the RPA on a reaction (on r²SCAN's orbitals) gives FePt2Cu (I4/mmm) an energy released on reaction with solid S (RPA) of 0.59 eV per S atom.